Calculated properties

Crystal & Space group & Case & Functional & Lattice thermal conductivity along the a axis [W/m·K] & κ_ph ∥ b [W/m·K] & κ_ph ∥ c [W/m·K] \\
\hline
GdTa3O9 & C2/m & 300 K & r²SCAN & 4.2 & 5.2 & 4.3 \\